DFT results

Compound, Symmetry, System, Functional, Result
monoclinic RbTi2Cl7, P21/m, -, r2SCAN+U+rVV10, mean spins with what they induce (Ti) 1 μB
rhombohedral Bi2MgMnO6, R3, at 300 K, r2SCAN+U, frequency below which heat is carried (50%) 45 cm-1; frequency below which heat is carried (90%) 160 cm-1
layered perovskite Sr2MoO4, I4/mmm, -, PBEsol+DMFT at 600 K, "magnetic ions' share of the states at the poorer edge of the gap by DMFT, taken as 0 if there is no gap or a wide band sets it 0.00 %"
orthorhombic YSn2, Cmcm, -, r2SCAN, electron phonon coupling lambda 0.43; three lowest branches share of lambda 24 %; superconducting temperature 0.34 K; superconducting temperature anisotropic 0.37 K; superconducting temperature by McMillan's formula 0.39 K; superconducting temperature by Allen and Dynes formula 0.40 K